DFT results

crystal  symmetry  functional  remark  magnetic moment [μB/formula unit]
HfFeAs  Pnma  GGA-PBE  -  0.00
Li3SbSe4  I-42m  r²SCAN  -  0.00
Ga2Te5  C2/m  r2SCAN+rVV10  -  0.00
Ra2SrBr6  I4/mmm  r2SCAN+rVV10  -  0.00
Cu11Hg6BeAlSn5Te24  P1  HSE06  -  0.00
Sn15GeS32  R-3m  r2SCANh  -  0.00
NiPd2Co  P-6m2  GGA-PBEsol  another spin order may be lower  3.31
NaAgGa2O4  P-3m1  r²SCAN  -  0.00
MgGdCu2  Fm-3m  HISS  other calculations of this phase find no net moment  7.96
Mn2RhS6  C2/m  r2SCAN+rVV10  -  5.24
BaNiGa2  Cmcm  r²SCAN  -  0.00
RuVSe  F-43m  GGA-PBE  -  0.97
LiCoIn2  Fm-3m  r²SCAN  -  0.00
MgHfZn2  P4/mmm  r²SCAN  -  0.00
MnTiSe4  P-3m1  r²SCAN  the magnetic order is undecided  3.0
LiCuMnO3  C2/m  PBE+U  -  0.00
Cd2Al4S7  Fmm2  r2SCAN+rVV10  -  0.00
CoNi5PdSb  I212121  SOGGA11  another spin order may be lower  3.97
Ca8Mg2Ga  C2/m  r²SCAN  -  0.43
LuRhGe  Pnma  r2SCAN+rVV10  -  0.00
Rb2AmCl5  Pnma  r2SCAN+rVV10  -  6.0
ilmenite-type CaSnO3  -  HSE06  -  0.00
LiSrCuO2  I4/mmm  r²SCAN  -  0.00
Ti3GeC2  P63/mmc  rVV10  -  0.00